Computed values

| formula | space group | system | theory | result |
|---|---|---|---|---|
| cubic SnNb3 | - | uniaxial [111] strain of +1% | DFT-HSE06 | density of states within about 0.2 eV of the Fermi energy 1.107 states/eV per atom; energy difference ΔE with respect to the unstrained lattice -3.074 meV/atom; uniaxial stress σ (positive in tension) -0.887 GPa |
| Mg2ScZn | I4/mmm | - | v2-sregTM | density of states within about 0.2 eV of the Fermi energy 0.449 states/eV per atom |
| MnFe5Cd4 | P4/mmm | on the lattice of MnFe5Ga4 | HSE12 | density of states within about 0.2 eV of the Fermi energy 0.275 states/eV per atom; spin polarisation near the Fermi level -26.52 %; largest on-site spin moment 3.072 Bohr magnetons |
| Ti2WHfO8(010) slab | Cmmm | 10.0 Å thick layer | HISS | density of states within about 0.2 eV of the Fermi energy 0.297 states/eV per atom |